{"compound": "Pt₂Pd₂SeS₃(114) surface", "space_group": "P-4m2", "system": "terminated by Pt2Pd2SeS3 over Pt2Pd2SeS3", "method": "r²SCAN", "half the trace of the surface stress tensor (tensile positive) [N/m]": 0.5}
{"compound": "PdSe₂O₅(100) surface", "space_group": "C2/c", "system": "terminated by Se over 2 O", "method": "r2SCAN+rVV10", "half the trace of the surface stress tensor (tensile positive) [N/m]": -0.1}